Simulation summary

- Sr2CuO3 [Immm, No. 71]: r²SCAN+U cell volume (Z = 2) 174.0 Å³
- Ta5Al [Cmmm]: GGA-PBEsol volume of the unit cell (Z = 2) 207.6 Å³